formula; space group; theory; result
tetragonal YFeS2; No. 98; r2SCAN meta-GGA; total spin moment per formula unit 0.00 μB
hexagonal Bi3OSe3; No. 176; r2SCAN+rVV10; magnetic moment 0.00 μB/formula unit